We ran TASK on orthorhombic TiSi3C4 in Amm2, no. 38 (uniaxial [010] strain of +2.25%, laterally clamped) and found that its theoretical band gap is 2.05 eV.